Computed values

r²SCAN+rVV10 predicts that orthorhombic YAlO3 (100)/cubic RuAl (110) (remark: this method missed its lab check) has a normal component of the film's electronic dielectric tensor of 3.89.